orthorhombic Rb3BrF2 (Immm, #71)
functional: r2SCAN+rVV10
mean atomic volume: 28.7 Å³ per atom

monoclinic Mg2Pt4AlGa3 (C2, #5)
functional: PET-OMAD-S (machine-learned potential)
bulk modulus B: 122 GPa

delta-platinum dibismuthide, (010) surface, slab thickness = 10.2 Å
functional: SevenNet-l3i5 (machine-learned potential)
surface formation energy: 0.47 J/m2

monoclinic La3Sb3N (C2/m, #12)
functional: HSE
theoretical band gap: 0.00 eV